First-principles data

We ran r2SCAN meta-GGA on TmCoGe [Pnma] and found that its formation energy is -0.68 eV per atom.

We ran DFT (PBEsol) on HfSc5Ru8In2 [P2/m] and found that its formation energy is -0.43 eV per atom.